Meep, on r2SCAN predicts that LiTi2O4 spinel has a contrast of the mask's dense lines of 99.9 % and a mask's difference in best focus between two pitches of 15.0 nm.
LDA gives Ga4Se3S5 (#1) a volume of 21.4 Å³ per atom.
PBEsol predicts that a (10-10)-cut slab of Ta2NbP3 (about 10 Å thick ({11-20} on the underlying hexagonal axes), with Ti for the outermost Ta) has a density of states within about 0.2 eV of the Fermi level of 0.671 states/eV per atom.
PBEsol predicts that BaSrAsI (#160) (remark: without LO-TO splitting) has a highest zone-center phonon frequency of 146 cm⁻¹.
HSE06 + spin-orbit coupling predicts that conduction electrons in BiMg2AlO6 (#146) has a Seebeck coefficient at 600 K (doping 1e+18 per cm³) of -482 μV/K, a Seebeck coefficient at 600 K (doping 1e+19 per cm³) of -287 μV/K and a Seebeck coefficient at 600 K (doping 1e+20 per cm³) of -118 μV/K.
r2SCAN predicts that Ti2CoNi (#123) has a volume of 13.4 Å³ per atom.
r2SCAN+rVV10 gives amorphous Zn79In21 oxide (remark: a learned potential made the glass) a density of 5.93 g/cm³.
PBEsol gives CuCoP (#129) a lowest optical phonon at the zone centre (negative if imaginary) of 78.75 cm⁻¹.
r2SCAN+rVV10 predicts that La5Y3Se8 (#166) has an interband ε2 (0.5 eV) of 15, an interband ε2 (0.75 eV) of 5.1, an interband ε2 (1 eV) of 2.7, an interband ε2 (1.25 eV) of 2.2, an interband ε2 (1.5 eV) of 2.2 and an interband ε2 (2 eV) of 2.7.
r2SCAN predicts that Chevrel-phase CeMo6Se8 has a density of 7.07 g/cm³.
HSE06 predicts that Sc2Se3 (#62) (+4.5% biaxial strain in the (001) plane) has a lowest optical phonon at the zone centre (negative if imaginary) of 41.36 cm⁻¹.
PBEsol predicts that the (100) surface of ScAu3 (#59) (4.8 Å film) has a surface energy of 1.14 J/m².
HSE06 + spin-orbit coupling gives the MgS0.375Se0.625/Zn0.6875Mg0.3125Se interface on a (001) Hg0.375Mg0.625S substrate an electron barrier from the first layer into the second of -0.390 eV, a hole barrier from the first layer into the second of -0.754 eV, a calculated first layer's gap of 3.726 eV and a calculated second layer's gap of 2.582 eV.
r2SCAN predicts that the (001) surface of Y3GeO7 (C2221) (remark: perhaps lowered by a distortion) has a surface energy of 1.08 J/m².
r2SCAN predicts that NbRh2Al3 (#123) has a nearest neighbours (Rh–Al) of 2.56 Å and a nearest neighbours (Nb–Al) of 2.85 Å.
r2SCAN predicts that SrCaPb (#62) (at 300 K) has a lattice thermal conductivity of 1.4 W/(m K), an isotopically pure lattice thermal conductivity of 1.4 W/(m K), a lattice thermal conductivity in 100 nm grains of 1.0 W/(m K), a lattice thermal diffusivity of 1.2 mm²/s, an isochoric heat capacity of 1.13 MJ/(m³ K) and a heat capacity weighted anharmonic linewidth percent of frequency of 1.6.
r2SCAN gives InGa7N8 (#8) (at 600 K) a frequency below which heat is carried (50%) of 82 cm-1 and a frequency below which heat is carried (90%) of 205 cm-1.
r2SCAN+rVV10 gives SnTa3Te6 (#193) a reflectance (450 nm) of 39 %, a reflectance (550 nm) of 39 %, a reflectance (633 nm) of 39 % and a reflectance (650 nm) of 39 %.
DD-RSH-CAM predicts that an interstitial manganese atom (Mn_i) in 2H-AlN has a transition level above valence band (+1/0) of 5.31 eV and a transition level below conduction band (+1/0) of 1.16 eV.
r2SCAN+rVV10 predicts that Ag2IrF8 (#12) has a resistivity times mean free path along worst axis of 323 ×10⁻¹⁶ Ω m² and a spin polarisation of current of -100 %.
r2SCAN+rVV10 predicts that Fm-3m PbSe(100) on P42/mnm FeGa3(001) has a work of separation of 1.02 J/m², a shortest distance across of 2.46 Å and an interface dipole of 0.02 eV.
r2SCAN predicts that HfPdPtAu (#119) has a field gradient Vzz (Hf) of -6.51 ×10²¹ V/m², a field gradient's asymmetry (Hf) of 0.00, a quadrupole coupling size (Hf) of 531 MHz, a highest NQR line (Hf) of 114 MHz, a field gradient Vzz (Pd) of 2.13 ×10²¹ V/m² and a field gradient's asymmetry (Pd) of 0.00.
PBEsol+DMFT gives Mn3Pb (#225) (remark: not the ground state) a largest lasting moment of a d shell in the paramagnet of 3.832 μB and a largest instantaneous moment of a d shell of 3.925 μB.
r2SCAN gives Cd4S3Te (#156) (remark: doubtful) a lattice thermal conductivity across the c axis at 300 K of 4.603 W/(m K).
r2SCAN gives IrIn4S (#74) an electrons per atom (filled shells, Ir 5d) of 8.2, a band centre from the Fermi level (filled shells, Ir 5d) of -2.51 eV, an electrons per atom (filled shells, In 5s) of 1.2, a band centre from the Fermi level (filled shells, In 5s) of -5.41 eV, an electrons per atom (filled shells, In 5p) of 1.7 and a band centre from the Fermi level (filled shells, In 5p) of -3.83 eV.
PET-OMat-S (machine-learned potential) predicts that Ce2Cu2Cd (Immm) has a formation energy of -0.13 eV per atom.
r2SCAN with HSE06 band edges predicts that a barium antisite on the magnesium site (BaMg) in Ba2MgSi2O7 (#15) has an emission width at 300 K (electron capture at charge +1) of 0.75 eV.
r2SCAN predicts that Sr2AgIn (P21/m) has a permittivity at 633 nm (ε1) of -5.8 and a permittivity at 633 nm (ε2) of 10.
r2SCAN predicts that B4P2AsSb (#38) (at 5 GPa) has a longest distance from Sb to its first shell of neighbours of 2.174 Å and a change in volume of -3.254 %.
r2SCAN + spin-orbit coupling predicts that Hf3NbFe8 (R3m) has an orbital moments (spins along a, Nb) of -0.027 μB.
HSE06 gives 8H-ZnS (+1.2% biaxial strain in the (11-20) plane) a strain normal to the (11-20) plane of -0.858 %.
HSE06 gives NaMgScTeSe2 (R-3m) a calculated least direct gap of 1.69 eV.